- rhombohedral PrAlH6 (R-3m), (11-20) face, 6.3 Å film: HSE06 hybrid DFT maximum site-projected spin moment 1.902 μB
- Fm-3m CdF2(111) on Pa-3 MgSe2(110), fit 2: r2SCAN+rVV10 with HSE06 band edges ΔE_v (CdF2 relative to MgSe2) -4.36 eV, ΔE_c (CdF2 relative to MgSe2) -1.80 eV
- Ga4Al2PBi5 (R3): r2SCAN meta-GGA ΔE_f 0.0 eV atom⁻¹
- TlSc3Te5 (C2/m): HSE06 hybrid DFT calculated minimum direct band gap 1.23 eV, calculated electronic band gap E_g with SOC included 0.78 eV, mass per unit volume 5.52 g/cc, energy above the convex hull of competing phases 4 meV per atom
- cubic HgCr4Se8 (F-43m): r2SCAN with spin–orbit coupling orbital moment per Hg atom (M ∥ a) 0.008 μB, orbital moment per Cr atom (M ∥ a) -0.013 μB
- Ca3Ru2Ga9 (Immm): r2SCAN meta-GGA resistivity–mean free path product along the worst axis 28.2 ×10⁻¹⁶ Ω m²
- ZnRh2O4 (Fd-3m): r2SCAN meta-GGA incompressibility 201 GPa
- orthorhombic Ag9Li (Pmmm): PET-MAD-S 1.6 (machine-learned potential) incompressibility 78 GPa
- tetragonal Ti2RuZn (P4/mmm): r2SCAN meta-GGA abs(C_Q) for Ru 9.59 MHz, max. NQR freq. (Ru) 2.88 MHz, EFG V_zz (Zn) 1.51 ×10²¹ V/m², asymmetry parameter of the electric field gradient at Zn 0.00, abs(C_Q) for Zn 4.45 MHz, max. NQR freq. (Zn) 1.33 MHz
- cubic Dy2O3, B on the O site: DD-RSH-CAM (remark: further charges may be stable; 4f levels left out) (-/2-) defect level above the top of the valence band 6.33 eV, (-/2-) defect level below the bottom of the conduction band 0.58 eV, (2-/3-) defect level above the top of the valence band 6.34 eV, (2-/3-) defect level below the bottom of the conduction band 0.57 eV
- GeBiTe3 (R-3), +4.5% uniaxial strain along [1-100]: rMGGAC calculated E_g^dir 0.968 eV
- tetragonal La2LuSi2 (P4/mbm): r2SCAN meta-GGA interband contribution to ε_2 at 3 eV 13, interband contribution to ε_2 at 5 eV 8.4
- orthorhombic Zr2CuSi4 (Cmcm), (010) face, terminated by Si over Zr: r2SCAN meta-GGA surface energy γ 1.8 J m⁻²
- Ca2NiZn (P21/m): r2SCAN meta-GGA Re(ε) at 633 nm -6.1, ε_2 at 633 nm 15
- GaAs/GaAs0.125P0.875 on GaAs(001): HSE06 with spin–orbit coupling ΔE_c (GaAs0.125P0.875 relative to GaAs) 0.0836 eV, ΔE_v (GaAs relative to GaAs0.125P0.875) 0.227 eV, calculated band gap of GaAs 1.30 eV, calculated band gap of GaAs0.125P0.875 1.61 eV
- rhombohedral LaYAl6 (R3m): r2SCAN meta-GGA Bader volume averaged over La sites 22.9 Å³, Bader volume averaged over Y sites 16.8 Å³, Bader volume averaged over Al sites 21.1 Å³